Task: estimate the r2SCAN result for TaNbMoP3 (P3m1).
Answer: lowest q = 0 optical phonon frequency ν<sub>opt</sub> (minus sign if imaginary) 142.7 cm-1

Task: estimate the PBEsol result for AuPd2AgSn2 (P-3m1).
Answer: lowest q = 0 optical phonon frequency ν<sub>opt</sub> (minus sign if imaginary) 38.39 cm-1, phonon-induced electrical resistivity parallel to the basal plane at room temperature 19.39 uOhm cm, phonon resistivity ρ<sub>ph</sub> parallel to c at room temperature 36.05 uOhm cm, electron-phonon coupling parameter 0.608 and electron mean free path λ (300 K) 6.446 nm

Q: What does PET-MAD-S 1.6 (machine-learned potential) give for TaW<sub>2</sub>CN<sub>2</sub> (P-6m2)?
A: The lowest q = 0 optical phonon frequency ν<sub>opt</sub> (minus sign if imaginary) is 109.4 cm-1.

Task: estimate the LDA result for 2H-tungsten(IV) telluride.
Answer: lowest q = 0 optical phonon frequency ν<sub>opt</sub> (minus sign if imaginary) 27.46 cm-1

Task: estimate the PBEsol result for AgCuSn2 (P-3m1).
Answer: lowest q = 0 optical phonon frequency ν<sub>opt</sub> (minus sign if imaginary) 97.14 cm-1, phonon-induced electrical resistivity parallel to the basal plane at room temperature 6.997 uOhm cm, phonon resistivity ρ<sub>ph</sub> parallel to c at room temperature 11.16 uOhm cm, electron-phonon coupling parameter 0.388 and electron mean free path λ (300 K) 13.18 nm

Task: estimate the PBEsol result for Sc<sub>3</sub>GaN<sub>4</sub> (C2/m) (on the lattice of Sc3InN4).
Answer: lowest q = 0 optical phonon frequency ν<sub>opt</sub> (minus sign if imaginary) 76.93 cm-1

Q: What does PBEsol give for NaTlO<sub>2</sub> (R-3m) (at 4.5 GPa)?
A: The lowest q = 0 optical phonon frequency ν<sub>opt</sub> (minus sign if imaginary) is 153.5 cm-1, the κ<sub>l</sub>,avg (300 K) is 6.918 W/(m·K), the κ<sub>L</sub> (⊥ c, 300 K) is 7.954 W/(m·K), the lattice thermal conductivity parallel to c (300 K) is 4.847 W/(m·K) and the average lattice thermal conductivity of the isotopically pure crystal at room temperature is 6.929 W/(m·K).

Q: What does GFN1-xTB (tight binding) give for SiC (P-6m2)?
A: The lowest q = 0 optical phonon frequency ν<sub>opt</sub> (minus sign if imaginary) is 13.27 cm-1.